| Compound | Space group | Functional | Result |
|---|---|---|---|
| Hg4ZnSeTe4 | R3m | SevenNet-l3i5 (machine-learned potential) | isotropic shear modulus μ (Hill approximation) 12.80 GPa; modulus of elasticity (Hill average) 34.38 GPa; C11 58.12 GPa; C12 27.62 GPa; C13 23.26 GPa; C33 62.82 GPa |
| MoTaNb2W4 | C2/m | PET-OMat-S (machine-learned potential) | isotropic shear modulus μ (Hill approximation) 85.17 GPa; modulus of elasticity (Hill average) 228.9 GPa; Poisson's ratio (Hill) 0.344; longitudinal sound velocity vl (polycrystalline) 4.918 km s⁻¹; S-wave velocity of the polycrystalline material 2.398 km s⁻¹; ΘD (elastic) 313.2 K |
| ZrNiCuAl | F-43m | PET-OMat-S (machine-learned potential) | isotropic shear modulus μ (Hill approximation) 43.15 GPa; modulus of elasticity (Hill average) 117.2 GPa; C11 180.8 GPa; C12 117.1 GPa; C44 52.82 GPa; Poisson's ratio (Hill) 0.359 |
| Cd5ZnS4Se2 | Pmm2 | PET-OMat-S (machine-learned potential) | isotropic shear modulus μ (Hill approximation) 18.64 GPa; modulus of elasticity (Hill average) 49.91 GPa; Poisson's ratio (Hill) 0.339; longitudinal sound velocity vl (polycrystalline) 3.987 km s⁻¹; S-wave velocity of the polycrystalline material 1.968 km s⁻¹; ΘD (elastic) 221.2 K |